Simulation summary

When Y2Nb2Ge2C [I4/mmm, tetragonal] is calculated with DFT (r2SCAN), the volume-normalised absorption cross-section of a small spherical particle in water over 400–700 nm is 15 μm²/μm³ and the volume-normalised absorption cross-section of a small spherical particle in water over 700–1350 nm is 5.6 μm²/μm³.

We ran DFT (r2SCAN) on Ca6Mg2Ir [Fm-3m] and found that its volume-normalised absorption cross-section of a small spherical particle in water over 400–700 nm is 54 μm²/μm³ and its volume-normalised absorption cross-section of a small spherical particle in water over 700–1350 nm is 5.2 μm²/μm³.

We ran DFT (r2SCAN) on Nb3AlB4 [Pmmm, orthorhombic] and found that its volume-normalised absorption cross-section of a small spherical particle in water over 400–700 nm is 11 μm²/μm³ and its volume-normalised absorption cross-section of a small spherical particle in water over 700–1350 nm is 5.1 μm²/μm³.

We ran DFT (r2SCAN) on Cr5Si3 [I4/mcm, tetragonal] and found that its volume-normalised absorption cross-section of a small spherical particle in water over 400–700 nm is 12 μm²/μm³ and its volume-normalised absorption cross-section of a small spherical particle in water over 700–1350 nm is 3.5 μm²/μm³.